Al<sub>3</sub>Ni<sub>2</sub>Tm (P6/mmm, hexagonal); DFT (r2SCAN); convex hull distance ΔE<sub>hull</sub> 0.0 meV per atom; D(E<sub>F</sub>) 0.35 per eV per atom; unrenormalised electronic heat capacity coefficient 4.98 mJ/(mol K²); crystal density 6.62 g/cm3
Pd5Te2 (C2/c); DFT (r2SCAN); convex hull distance ΔE<sub>hull</sub> 72 meV per atom; cohesion energy 3.81 eV per atom; D(E<sub>F</sub>) 0.54 per eV per atom; unrenormalised electronic heat capacity coefficient 8.82 mJ/(mol K²); crystal density 10.35 g/cm3; DFT+SOC formation energy -0.221 eV per atom
CaMnFeSi2 (I-4m2); DFT (r2SCAN); convex hull distance ΔE<sub>hull</sub> 61 meV per atom; cohesion energy 4.26 eV per atom; D(E<sub>F</sub>) 0.44 per eV per atom; unrenormalised electronic heat capacity coefficient 5.25 mJ/(mol K²); crystal density 4.20 g/cm3
Cr<sub>2</sub>FeNi (Pmmm, orthorhombic); DFT (r2SCAN); convex hull distance ΔE<sub>hull</sub> 178 meV per atom; cohesion energy 3.95 eV per atom; D(E<sub>F</sub>) 0.59 per eV per atom; unrenormalised electronic heat capacity coefficient 5.56 mJ/(mol K²); crystal density 7.31 g/cm3
La<sub>6</sub>P<sub>2</sub>SnTe<sub>3</sub> (C2/m, monoclinic); r2SCAN+rVV10; convex hull distance ΔE<sub>hull</sub> 21 meV per atom; cohesion energy 5.36 eV per atom; D(E<sub>F</sub>) 0.41 per eV per atom; unrenormalised electronic heat capacity coefficient 11.8 mJ/(mol K²); crystal density 6.04 g/cm3; DFT+SOC formation energy -1.734 eV per atom
Sn<sub>3</sub>Yb<sub>5</sub> (P6<sub>3</sub>/mcm, hexagonal); DFT (r2SCAN); convex hull distance ΔE<sub>hull</sub> 10 meV per atom; cohesion energy 3.23 eV per atom; D(E<sub>F</sub>) 2.57 per eV per atom; unrenormalised electronic heat capacity coefficient 48.40 mJ/(mol K²); crystal density 8.41 g/cm3; DFT+SOC formation energy -0.761 eV per atom
MgAg2Sn (P4/mmm); DFT (r2SCAN); convex hull distance ΔE<sub>hull</sub> 81 meV per atom; cohesion energy 2.72 eV per atom; D(E<sub>F</sub>) 0.32 per eV per atom; unrenormalised electronic heat capacity coefficient 3.00 mJ/(mol K²); crystal density 7.55 g/cm3; DFT+SOC formation energy -0.041 eV per atom
La<sub>4</sub>PtS<sub>7</sub> (C2/m, monoclinic); DFT (r2SCAN); convex hull distance ΔE<sub>hull</sub> 113 meV per atom; cohesion energy 5.58 eV per atom; D(E<sub>F</sub>) 0.20 per eV per atom; unrenormalised electronic heat capacity coefficient 5.5 mJ/(mol K²); crystal density 5.41 g/cm3; DFT+SOC formation energy -2.072 eV per atom
CHfZr (P3m1, trigonal); DFT (r2SCAN); convex hull distance ΔE<sub>hull</sub> 59 meV per atom; cohesion energy 7.26 eV per atom; D(E<sub>F</sub>) 0.53 per eV per atom; unrenormalised electronic heat capacity coefficient 3.72 mJ/(mol K²); crystal density 9.20 g/cm3; DFT+SOC formation energy -0.707 eV per atom
CoPtSbO6 (P-31c); r2SCAN+U; convex hull distance ΔE<sub>hull</sub> 94 meV per atom; D(E<sub>F</sub>) 0.34 per eV per atom; unrenormalised electronic heat capacity coefficient 7.20 mJ/(mol K²); crystal density 7.81 g/cm3; DFT+SOC formation energy -1.142 eV per atom
MnTaZn (R-3m, rhombohedral); DFT (r2SCAN); convex hull distance ΔE<sub>hull</sub> 33 meV per atom; cohesion energy 4.32 eV per atom; D(E<sub>F</sub>) 0.60 per eV per atom; unrenormalised electronic heat capacity coefficient 4.23 mJ/(mol K²); crystal density 11.52 g/cm3; DFT+SOC formation energy -0.106 eV per atom
Ca<sub>3</sub>Ga<sub>2</sub>Pd (Pnma, orthorhombic); DFT (r2SCAN); convex hull distance ΔE<sub>hull</sub> 58 meV per atom; cohesion energy 3.24 eV per atom; D(E<sub>F</sub>) 0.64 per eV per atom; unrenormalised electronic heat capacity coefficient 9.06 mJ/(mol K²); crystal density 3.90 g/cm3